V2OF5 (space group P1)
functional: r2SCAN+U
E_VBM − E_VBM(opposite spin): 2.82 eV
onset of opposite-spin states above the bottom of the conduction band: 1.06 eV

ZnFe5O8 (space group I-4m2)
functional: r2SCAN+U
E_VBM − E_VBM(opposite spin): 1.52 eV
onset of opposite-spin states above the bottom of the conduction band: 1.97 eV

rhombohedral lanthanum nickel manganite (space group R-3, rhombohedral)
functional: r2SCAN+U
E_VBM − E_VBM(opposite spin): 0.61 eV
onset of opposite-spin states above the bottom of the conduction band: 1.02 eV

MnF5 (space group Pnma, orthorhombic)
functional: r2SCAN+U+rVV10
E_VBM − E_VBM(opposite spin): 0.42 eV
onset of opposite-spin states above the bottom of the conduction band: 2.14 eV

Na2Cr2AsS6 (space group C2/m, monoclinic)
functional: r2SCAN
E_VBM − E_VBM(opposite spin): 0.58 eV
onset of opposite-spin states above the bottom of the conduction band: 1.46 eV

Mg2Cr3O8 (space group P-1)
functional: r2SCAN+U
E_VBM − E_VBM(opposite spin): 1.20 eV
onset of opposite-spin states above the bottom of the conduction band: 1.60 eV

RbYbO2 (space group R-3m, rhombohedral)
functional: r2SCAN
E_VBM − E_VBM(opposite spin): 0.48 eV
onset of opposite-spin states above the bottom of the conduction band: 2.55 eV

TaP2O7 (space group Pa-3, cubic)
functional: r2SCAN
E_VBM − E_VBM(opposite spin): 4.63 eV
onset of opposite-spin states above the bottom of the conduction band: 0.36 eV

Ca2FeAl2HSi4BO16 (space group P-1)
functional: r2SCAN+U
E_VBM − E_VBM(opposite spin): 1.42 eV
onset of opposite-spin states above the bottom of the conduction band: 0.47 eV

Na2NiCl2F2 (space group C2/m, monoclinic)
functional: r2SCAN+U
E_VBM − E_VBM(opposite spin): 0.33 eV
onset of opposite-spin states above the bottom of the conduction band: 1.77 eV

C10H14MnN4O8 (space group P-1, triclinic)
functional: r2SCAN+rVV10
E_VBM − E_VBM(opposite spin): 2.55 eV
onset of opposite-spin states above the bottom of the conduction band: 0.06 eV

NiMn4O8 (space group C2/m)
functional: r2SCAN+U
E_VBM − E_VBM(opposite spin): 0.67 eV
onset of opposite-spin states above the bottom of the conduction band: 0.76 eV